Calculated properties

A15 AuV₃
functional: DFT-PBEsol
bulk modulus K: 212 GPa